First-principles data

compound, space group, theory, result
ZrRhGa, Pnma, r2SCAN, Zr 4d PDOS at EF (states/eV/Zr atom) 0.68; Rh 4d PDOS at EF (states/eV/Rh atom) 0.32; Ga 4s PDOS at EF (states/eV/Ga atom) 0.027; Ga 4p PDOS at EF (states/eV/Ga atom) 0.27
Nb12RuSn3, Pmmm, r2SCAN, Nb 4d PDOS at EF (states/eV/Nb atom) 0.87; Ru 4d PDOS at EF (states/eV/Ru atom) 0.44; Sn 5s PDOS at EF (states/eV/Sn atom) 0.021; Sn 5p PDOS at EF (states/eV/Sn atom) 0.15
tetragonal Cu₉Al₂Ge, P4/mmm, r2SCAN, Cu 3d PDOS at EF (states/eV/Cu atom) 0.091; Al 3p PDOS at EF (states/eV/Al atom) 0.44; Ge 4s PDOS at EF (states/eV/Ge atom) 0.066; Ge 4p PDOS at EF (states/eV/Ge atom) 0.50
orthorhombic Y₃Mg₂RhIr₂Sn, Amm2, r2SCAN, Y 4d PDOS at EF (states/eV/Y atom) 0.68; Rh 4d PDOS at EF (states/eV/Rh atom) 0.50; Ir 5d PDOS at EF (states/eV/Ir atom) 0.38; Sn 5s PDOS at EF (states/eV/Sn atom) 0.044; Sn 5p PDOS at EF (states/eV/Sn atom) 0.67
monoclinic Sr₄PdSn, C2/c, r2SCAN, Sr 4d PDOS at EF (states/eV/Sr atom) 0.48; Pd 4d PDOS at EF (states/eV/Pd atom) 0.060; Sn 5s PDOS at EF (states/eV/Sn atom) 0.018; Sn 5p PDOS at EF (states/eV/Sn atom) 0.40
orthorhombic MgInGa₄, Immm, r2SCAN, In 5s PDOS at EF (states/eV/In atom) 0.15; In 5p PDOS at EF (states/eV/In atom) 0.22; Ga 4s PDOS at EF (states/eV/Ga atom) 0.080; Ga 4p PDOS at EF (states/eV/Ga atom) 0.29
hexagonal ScMn₆AlGe₅, P6̄m2, r2SCAN, Sc 3d PDOS at EF (states/eV/Sc atom) 0.60; Mn 3d PDOS at EF (states/eV/Mn atom) 0.60; Al 3p PDOS at EF (states/eV/Al atom) 0.13; Ge 4s PDOS at EF (states/eV/Ge atom) 0.019; Ge 4p PDOS at EF (states/eV/Ge atom) 0.20
orthorhombic La₃Pd₃Zn₈, Immm, r2SCAN, La 5d PDOS at EF (states/eV/La atom) 1.17; La 4f PDOS at EF (states/eV/La atom) 0.12; Pd 4d PDOS at EF (states/eV/Pd atom) 0.14; Zn 3d PDOS at EF (states/eV/Zn atom) 0.009
hexagonal Y₆Ag₂Ge, P6̄2m, r2SCAN, Y 4d PDOS at EF (states/eV/Y atom) 0.80; Ag 4d PDOS at EF (states/eV/Ag atom) 0.052; Ge 4s PDOS at EF (states/eV/Ge atom) 0.010; Ge 4p PDOS at EF (states/eV/Ge atom) 0.13
tetragonal Hf₄IrAs, P4/mcc, r2SCAN, Hf 5d PDOS at EF (states/eV/Hf atom) 0.87; Ir 5d PDOS at EF (states/eV/Ir atom) 0.33; As 4s PDOS at EF (states/eV/As atom) 0.022; As 4p PDOS at EF (states/eV/As atom) 0.13
orthorhombic TiMnAl₂, Cmcm, r2SCAN, Ti 3d PDOS at EF (states/eV/Ti atom) 0.63; Mn 3d PDOS at EF (states/eV/Mn atom) 0.36; Al 3p PDOS at EF (states/eV/Al atom) 0.077
trigonal PdCuSn₂, P3̄m1, r2SCAN, Pd 4d PDOS at EF (states/eV/Pd atom) 0.17; Cu 3d PDOS at EF (states/eV/Cu atom) 0.088; Sn 5s PDOS at EF (states/eV/Sn atom) 0.061; Sn 5p PDOS at EF (states/eV/Sn atom) 0.38
orthorhombic LiMg₂In₃, Cmmm, r2SCAN, In 5s PDOS at EF (states/eV/In atom) 0.099; In 5p PDOS at EF (states/eV/In atom) 0.43
tetragonal Sr₂CuRhO₆, I4/m, r2SCAN, Sr 4d PDOS at EF (states/eV/Sr atom) 0.030; Cu 3d PDOS at EF (states/eV/Cu atom) 0.33; Rh 4d PDOS at EF (states/eV/Rh atom) 0.70; O 2p PDOS at EF (states/eV/O atom) 0.15
tetragonal Th₂Cu, I4/mcm, r2SCAN, Th 6d PDOS at EF (states/eV/Th atom) 1.00; Th 5f PDOS at EF (states/eV/Th atom) 0.37; Cu 3d PDOS at EF (states/eV/Cu atom) 0.13
Ba2SrCaCu, P4/mmm, r2SCAN, Ba 5d PDOS at EF (states/eV/Ba atom) 0.94; Sr 4d PDOS at EF (states/eV/Sr atom) 0.86; Ca 3d PDOS at EF (states/eV/Ca atom) 0.33; Cu 3d PDOS at EF (states/eV/Cu atom) 0.035
orthorhombic Hg₄SeS₃, Pmn2₁, r²SCAN+rVV10, Hg 5d PDOS at EF (states/eV/Hg atom) 0.001; Se 4p PDOS at EF (states/eV/Se atom) 0.007; S 3p PDOS at EF (states/eV/S atom) 0.006
cubic MgNiRhSn, F4̄3m, r2SCAN, Ni 3d PDOS at EF (states/eV/Ni atom) 0.89; Rh 4d PDOS at EF (states/eV/Rh atom) 0.88; Sn 5s PDOS at EF (states/eV/Sn atom) 0.055; Sn 5p PDOS at EF (states/eV/Sn atom) 0.50
Hf4MoGe3, I4/mcm, r2SCAN, Hf 5d PDOS at EF (states/eV/Hf atom) 0.45; Mo 4d PDOS at EF (states/eV/Mo atom) 0.56; Ge 4s PDOS at EF (states/eV/Ge atom) 0.009; Ge 4p PDOS at EF (states/eV/Ge atom) 0.068
rhombohedral Y₈CP₃Se₃, R3̄m, r2SCAN, Y 4d PDOS at EF (states/eV/Y atom) 0.68; C 2p PDOS at EF (states/eV/C atom) 0.045; P 3p PDOS at EF (states/eV/P atom) 0.077; Se 4p PDOS at EF (states/eV/Se atom) 0.077
cubic TiPdCuZn, F4̄3m, r2SCAN, Ti 3d PDOS at EF (states/eV/Ti atom) 2.03; Pd 4d PDOS at EF (states/eV/Pd atom) 0.27; Cu 3d PDOS at EF (states/eV/Cu atom) 0.23; Zn 3d PDOS at EF (states/eV/Zn atom) 0.012
orthorhombic YPt₂Si₂, Fmmm, r2SCAN, Y 4d PDOS at EF (states/eV/Y atom) 0.51; Pt 5d PDOS at EF (states/eV/Pt atom) 0.28; Si 3p PDOS at EF (states/eV/Si atom) 0.27
orthorhombic Hf₄Zn₃In, Pmmm, r2SCAN, Hf 5d PDOS at EF (states/eV/Hf atom) 1.09; Zn 3d PDOS at EF (states/eV/Zn atom) 0.013; In 5s PDOS at EF (states/eV/In atom) 0.009; In 5p PDOS at EF (states/eV/In atom) 0.22
cubic Mn₂TiSb, Fm3̄m, r2SCAN, Mn 3d PDOS at EF (states/eV/Mn atom) 0.28; Ti 3d PDOS at EF (states/eV/Ti atom) 0.29; Sb 5s PDOS at EF (states/eV/Sb atom) 0.021; Sb 5p PDOS at EF (states/eV/Sb atom) 0.059
Y2RuAg, Fm-3m, r2SCAN, Y 4d PDOS at EF (states/eV/Y atom) 0.56; Ru 4d PDOS at EF (states/eV/Ru atom) 0.42; Ag 4d PDOS at EF (states/eV/Ag atom) 0.062
SrCuCrSe3, Cmcm, r2SCAN, Sr 4d PDOS at EF (states/eV/Sr atom) 0.009; Cu 3d PDOS at EF (states/eV/Cu atom) 0.052; Cr 3d PDOS at EF (states/eV/Cr atom) 0.11; Se 4p PDOS at EF (states/eV/Se atom) 0.045
rhombohedral BaCaAu₄Sn₂, R3̄m, r2SCAN, Ba 5d PDOS at EF (states/eV/Ba atom) 0.61; Ca 3d PDOS at EF (states/eV/Ca atom) 0.29; Au 5d PDOS at EF (states/eV/Au atom) 0.086; Sn 5s PDOS at EF (states/eV/Sn atom) 0.038; Sn 5p PDOS at EF (states/eV/Sn atom) 0.69
YRhInAl4, P4/mmm, r2SCAN, Y 4d PDOS at EF (states/eV/Y atom) 0.42; Rh 4d PDOS at EF (states/eV/Rh atom) 0.24; In 5s PDOS at EF (states/eV/In atom) 0.006; In 5p PDOS at EF (states/eV/In atom) 0.17; Al 3p PDOS at EF (states/eV/Al atom) 0.18
YSc2Zn, Immm, r2SCAN, Y 4d PDOS at EF (states/eV/Y atom) 1.18; Sc 3d PDOS at EF (states/eV/Sc atom) 1.17; Zn 3d PDOS at EF (states/eV/Zn atom) 0.020
Nb2NiRh, I4/mmm, r2SCAN, Nb 4d PDOS at EF (states/eV/Nb atom) 0.91; Ni 3d PDOS at EF (states/eV/Ni atom) 0.49; Rh 4d PDOS at EF (states/eV/Rh atom) 0.54
tetragonal Co₂CrGa, P4/mmm, r2SCAN, Co 3d PDOS at EF (states/eV/Co atom) 0.48; Cr 3d PDOS at EF (states/eV/Cr atom) 1.34; Ga 4s PDOS at EF (states/eV/Ga atom) 0.026; Ga 4p PDOS at EF (states/eV/Ga atom) 0.11
monoclinic Pd₅Au₅In₂, C2/m, r2SCAN, Pd 4d PDOS at EF (states/eV/Pd atom) 0.29; Au 5d PDOS at EF (states/eV/Au atom) 0.096; In 5s PDOS at EF (states/eV/In atom) 0.14; In 5p PDOS at EF (states/eV/In atom) 0.33